Computed values

compound & symmetry & system & method & remark & result \\
\hline
(001)-oriented TiTaMo$_{2}$ surface & Cmcm, no. 63 & slab thickness = 9.0 Å & r2SCAN+SOC & - & vacuum work function 4.64 eV \\
MnCr2SnO6 & R3 & - & r2SCAN+U & - & formation energy -2.15 eV atom⁻¹ \\
MgIn$_{2}$SiO$_{6}$ & R$\bar{3}$, no. 148 & - & r2SCAN & - & effective mass of electrons 0.31 m_e \\
YAg(CO$_{3}$)$_{2}$ & C2/c, no. 15 & electron transport & HSE06 + SOC & - & Seebeck coefficient S at T = 600 K and doping concentration 1e+18 cm⁻³ -559 μV K⁻¹; Seebeck coefficient S at T = 600 K and doping concentration 1e+19 cm⁻³ -362 μV K⁻¹; Seebeck coefficient S at T = 600 K and doping concentration 1e+20 cm⁻³ -176 μV K⁻¹; Seebeck coefficient S at T = 600 K and doping concentration 1e+21 cm⁻³ -52 μV K⁻¹ \\
C$_{4}$H$_{2}$N$_{2}$Te$_{4}$ & P2$_{1}$/c, no. 14 & P = 4.5 GPa & rVV10 & - & density of states within about 0.4 eV of the Fermi energy 0.315 states/eV per atom \\
CaFeSiO$_{4}$·H$_{2}$O & Cc, no. 9 & - & r2SCAN+U & - & convex hull distance ΔE$_{hull}$ 3 meV/atom; density ρ 3.14 g/cm3 \\
CuTl2PS2 & I-4m2 & - & PET-OMat-S (machine-learned potential) & without LO-TO splitting & maximum zone-center phonon frequency (no LO-TO splitting) 268 cm⁻¹ \\
palmierite-type Ba$_{3}$Nb$_{2}$O$_{8}$ & R$\bar{3}$m, no. 166 & - & r2SCAN & - & formation energy -3.22 eV atom⁻¹ \\